Computed values

r²SCAN run on Cr₂NiPd₉ (P4/mmm, No. 123) finished: log moment slope with log volume = 0.64, hydrostatic bulk modulus = 173 GPa
r²SCAN run on CrPd6Pt2 (P-1) finished: log moment slope with log volume = 0.77, hydrostatic bulk modulus = 195 GPa